formula  space group  functional  bulk resistivity at room temperature [μΩ·cm]
VNbCN  R3m  DFT (PBEsol)  51.8
Ru2Pt  P-3m1  DFT (PBEsol)  9.5